DFT results

Compound  Theory  Remark  Result
trigonal BaMg2Bi2(0001) on trigonal HfS2(0001)  r2SCAN+rVV10  -  ideal work of separation (W_sep) 0.479 J/m^2; minimum interfacial distance 2.65 Å; interface dipole -1.14 eV
Cr(110) in contact with rock salt-type ZrC(001)  r2SCAN+rVV10  -  separation work 2.96 J/m^2; work of adhesion (limited to the metal's work of cohesion) 2.96 J/m^2; θc 93 deg; film–substrate separation 1.65 Å
hexagonal Zr2InN(10-10) on orthorhombic AlGaN2(010) [wurtzite (10-10)]  r2SCAN+rVV10  this method failed a lab check: work of separation  ideal work of separation (W_sep) 1.56 J/m^2
tetragonal ZnF2(100) on tetragonal AlInP2(112) [zincblende (110)]  r2SCAN+rVV10  -  ideal work of separation (W_sep) 1.39 J/m^2; minimum interfacial distance 1.81 Å; interface dipole -0.40 eV
orthorhombic MgSiN2(010) on orthorhombic Si2N2O(110)  r2SCAN+rVV10  -  ideal work of separation (W_sep) 4.22 J/m^2; minimum interfacial distance 1.68 Å; interface dipole -0.159 eV
cubic SmRh(111) on tetragonal TlInTe2(100)  r2SCAN+rVV10  this method failed a lab check: work of separation  ideal work of separation (W_sep) 1.81 J/m^2
cubic VIr3(100) on tetragonal W2B(001)  r2SCAN+rVV10  -  ideal work of separation (W_sep) 6.99 J/m^2; minimum interfacial distance 2.61 Å; Φ(film) − Φ(substrate) 0.06 eV
I4/mcm Zr2Ni(101) on R3c LiNbO3(11-20)  r2SCAN+rVV10  this method failed a lab check: work of separation  ideal work of separation (W_sep) 2.36 J/m^2
double-layer SnP2S6  r2SCAN+rVV10  this method failed a lab check: work of separation  work of adhesion (Wad) 0.242 J/m^2
R-3m RbLuO2(10-14) on F-43m InP(110)  r2SCAN+rVV10  -  ideal work of separation (W_sep) 0.547 J/m^2; minimum interfacial distance 2.13 Å; interface dipole -1.99 eV
Im-3m Na(110) on Fm-3m Co2FeAl(110)  r2SCAN+rVV10  -  ideal work of separation (W_sep) 1.47 J/m^2; minimum interfacial distance 2.79 Å; Φ(film) − Φ(substrate) -1.83 eV
orthorhombic Ag3Sn(100) on cubic CoSi2(110)  r2SCAN+rVV10  -  ideal work of separation (W_sep) 2.23 J/m^2; minimum interfacial distance 2.47 Å; Φ(film) − Φ(substrate) -0.552 eV
cubic Pt(100) on cubic RuSe2(100)  r2SCAN+rVV10  this method failed a lab check: work of separation  ideal work of separation (W_sep) 2.44 J/m^2
Mo(110) on CaWO4(112) (scheelite structure)  r2SCAN+rVV10  this method failed a lab check: a work of adhesion's change between two substrates  separation work 1.24 J/m^2; work of adhesion (limited to the metal's work of cohesion) 1.24 J/m^2; θc 129 deg
Fm-3m HoAs(100) on P6/mmm YSi2(10-10)  r2SCAN+rVV10  -  ideal work of separation (W_sep) 1.03 J/m^2; minimum interfacial distance 2.80 Å; Φ(film) − Φ(substrate) -0.59 eV
P42/mnm RuO2(110) on Cmc21 K2Se3(110)  r2SCAN+rVV10  this method failed a lab check: work of separation  ideal work of separation (W_sep) 0.756 J/m^2